hexagonal Sr3Ta6Si4O26 in P-62m, P_Si center by DFT-HSE06 => donor level (+1/0) above Ev 4.71 eV, donor level (+1/0) below Ec 0.00 eV
rhombohedral CdZnSe2 in R3m by HSE06 + SOC => Seebeck coefficient α at 900 K without doping -648 μV K⁻¹
tetragonal PdPt2 in I4/mmm by DFT-r2SCAN => calculated SOC-corrected band gap 0.00 eV
CaPd3O6 in Cmmm by r²SCAN shifted to the HSE06 gap => calculated absorption onset energy minus bandgap 0.31 eV, direct-transition absorption onset at α = 10 × 10⁴ cm⁻¹ 1.87 eV, coefficient of direct absorption for 589 nm light 9.2 per μm, ideal solar cell efficiency η (thickness L = 0.5 μm, direct absorption) 25.4 %
orthorhombic NaTa3O8 in Ibam by DFT-r2SCAN => vibrational frequency with the highest IR intensity 544 cm-1, integrated intensity of the strongest infrared absorption band 2549 km/mol, total infrared intensity 16331 km/mol, wavenumber of the highest-lying longitudinal polar phonon 862 cm-1
hexagonal HfTiSn in P63/mmc by DFT-r2SCAN => λ_dip (reflectance) 400 nm, reflectivity at the dip wavelength 41 %
rhombohedral V(OH)Cl in R3m by r²SCAN+U+rVV10 => heat of formation -1.57 eV atom⁻¹
monoclinic CrP2O7 in P21 by r²SCAN+U (remark: without LO-TO splitting) => top zone-centre optical mode 1232 cm-1
monoclinic Ba3RhO6 in C2/m by DFT-r2SCAN => heat of formation -2.10 eV atom⁻¹
Y2O2(O2) in C2/m, at 300 K by DFT-r2SCAN => frequency at 50% cumulative lattice thermal conductivity 90 cm-1, frequency at 90% cumulative lattice thermal conductivity 203 cm-1
monoclinic Ta2V4Zn3N3 in C2/c by DFT-r2SCAN => Vzz at the Ta nucleus 5.06 ×10²¹ V/m², EFG asymmetry parameter η at the Ta site 0.15, absolute value of the nuclear quadrupole coupling constant of tantalum 388 MHz, max. NQR freq. (Ta) 83.0 MHz
monoclinic CeThPu2N4 in P2/m by DFT-r2SCAN => dNN(Ce–N) 2.52 Å, dNN(Th–N) 2.52 Å, dNN(Pu–N) 2.53 Å
trigonal MgZnS2 in P3m1 by DFT-r2SCAN => Raman shift of the strongest line 80 cm-1, percentage contribution of the strongest mode to the total integrated Raman intensity 56, scattering efficiency of the strongest Raman-active phonon 43 ×10⁻⁹ per cm per sr, total Raman scattering efficiency S 77 ×10⁻⁹ per cm per sr, average ion-clamped dielectric constant 4.55
HfTi2Mo in Immm by DFT-r2SCAN => volume 17.9 Å3/atom
Pm-3m HfIr3(110) on Cmce CoGe2(110) by r²SCAN+rVV10 => work of separation W_sep 4.39 J/m², minimum interfacial distance 2.35 Å, contact potential difference Φ(film) − Φ(substrate) 0.16 eV
monoclinic SrGeRuO5 in C2/c by DFT-r2SCAN => slope of Eg versus pressure -4.1 meV/GPa, calculated band gap volume deformation potential 0.50 eV, calculated logarithmic volume derivative of the minimum direct bandgap 0.50 eV, relative change in magnetic moment per unit volumetric strain, (dM/M)/(dV/V) 0.34, bulk modulus under hydrostatic loading 123 GPa
tetragonal MgZn4SSe4 in I-4m2, [001] axis strained by +2%, remaining dimensions unchanged by DFT-HSE06 => calculated electronic band gap 2.57 eV
monoclinic AcNBr in C2/m by r²SCAN+rVV10 => average Bader charge of Ac 2.01 e, average Bader charge of N -1.27 e, average Bader charge of Br -0.75 e
orthorhombic MoFe2P12 in Pbcn, V_Mo center by DFT-HSE06 (remark: further charges may be stable) => acceptor level (0/-1) above Ev 0.46 eV, acceptor level (0/-1) below Ec 0.18 eV
orthorhombic Ba2FeSbS5 in Pnma by r²SCAN+rVV10 => bulk modulus divided by modulus of rigidity 1.72, speed of sound (longitudinal) 3.75 km/s, shear wave velocity 2.15 km/s, mean sound velocity vm 2.38 km/s, TD 238 K, minimum lattice thermal conductivity κ_min 0.50 W/m·K
B3 BeSe by DFT-r2SCAN => calculated electronic band gap 3.13 eV [lab value: band gap 4.2 eV]
triclinic Ag3(CO3)2 in P-1, temp. 300 K by r²SCAN+rVV10 => lattice thermal conductivity along the a axis 1.1 W/m·K, LTC along the b-axis 1.0 W/m·K, c-axis phonon thermal conductivity kph 2.1 W/m·K
Al0.1875Ga0.8125As0.4375P0.5625/GaAs on GaAs(001) by HSE06 + SOC => conduction band offset of the second layer with respect to the first layer -0.203 eV, valence band offset of the first layer with respect to the second layer -0.271 eV, calculated band gap Eg of the first layer 1.778 eV, calculated band gap Eg of the second layer 1.304 eV
monoclinic BaPd2S4 in P21/m, electron carriers by HSE06 + SOC => S at carrier concentration 1e+18 cm⁻³ and T = 600 K -571 μV K⁻¹, S at carrier concentration 1e+19 cm⁻³ and T = 600 K -374 μV K⁻¹, S at carrier concentration 1e+20 cm⁻³ and T = 600 K -186 μV K⁻¹, S at carrier concentration 1e+21 cm⁻³ and T = 600 K -54 μV K⁻¹